First-principles data

* InAl2P3 (Imm2): r2SCAN exothermicity of the O2 uptake reaction 9.06 eV per molecule, first-step O2 uptake by mass 18.3 %